Calculations on rhombohedral InGeSb₂ (No. 166) with optB88-vdW yield a density of states within about 0.2 eV of the Fermi level of 0.572 states/eV per atom and a mean Fermi velocity of 9.334 10⁵ m/s.
Calculations on rhombohedral TaNb₂Au₆ (No. 166) (at 8 GPa) with optB88-vdW yield a density of states within about 0.2 eV of the Fermi level of 0.300 states/eV per atom.